DFT results

* orthorhombic intermetallic FeNi₅ in No. 65: LDA total spin moment 5.60 μB/formula unit
* triclinic Sn₄Cd₈Ge₄SbP₁₅ in No. 1: r2SCANh total spin moment 0.00 μB/formula unit
* trigonal Cs₂LiCrH₆ (cesium lithium chromium hydride) in No. 164: PBEsol (remark: other calculations of this phase find no net moment) total spin moment 3.0 μB/formula unit
* BaReF6 in R-3: PBEsol (remark: other calculations of this phase find no net moment) total spin moment 3.00 μB/formula unit
* tetragonal Zn₅OSe₄ in No. 119: r2SCAN total spin moment 0.00 μB/formula unit
* orthorhombic intermetallic MnNi₃Ga in No. 71: r2SCAN total spin moment 4.78 μB/formula unit
* spinel In₂ZnS₄: HSE06 total spin moment 0.00 μB/formula unit
* orthorhombic Fe₄AsP in No. 74: optB88-vdW (remark: not the ground state) total spin moment 6.21 μB/formula unit
* tetragonal intermetallic FePt₄Zn in No. 123: LDA (remark: another spin order may be lower) total spin moment 3.41 μB/formula unit
* tetragonal intermetallic Fe₃Co₃Pd in No. 107: BEEF-vdW (remark: another spin order may be lower) total spin moment 13.43 μB/formula unit
* orthorhombic intermetallic NiRhIr in No. 44: PBEsol total spin moment 0.00 μB/formula unit
* triclinic Fe₂SrP₄O₁₄ in No. 2: PBE+U total spin moment 0.00 μB/formula unit
* cubic intermetallic KMnGa₃ in No. 221: r2SCAN total spin moment 0.93 μB/formula unit
* monoclinic K₂Cu₂ZrS₄ (potassium copper zirconium sulfide) in No. 12: r2SCAN total spin moment 0.00 μB/formula unit
* FeCoPt6Ni6 in Cm: r2SCAN (remark: another spin order may be lower) total spin moment 11.30 μB/formula unit
* Sr2Fe2Bi2N in C2/m: MGGAC (remark: not the ground state; doubtful: the cells may be in different spin or electronic states, so their differences needn't come from the stated change) total spin moment 3.75 μB/formula unit
* orthorhombic Ca₂CuO₃ (calcium copper oxide) in No. 71: r2SCAN total spin moment 0.00 μB/formula unit
* NbAs in Pmmn: r2SCAN total spin moment 0.00 μB/formula unit
* tetragonal intermetallic Ti₃Au₅ in No. 123: WC total spin moment 1.14 μB/formula unit
* CrPd4Au3 in I4/mmm: TM (remark: another spin order may be lower) total spin moment 3.46 μB/formula unit
* orthorhombic ZnFeO₂ (zinc iron oxide) in No. 47: PBE total spin moment 0.00 μB/formula unit
* rhombohedral MgTa₂B₆ (magnesium tantalum boride) in No. 166: PBE total spin moment 0.00 μB/formula unit
* chalcopyrite CdGeAs₂: r2SCAN total spin moment 0.00 μB/formula unit
* cubic Y₃CBi in No. 221: r2SCAN+rVV10 total spin moment 0.00 μB/formula unit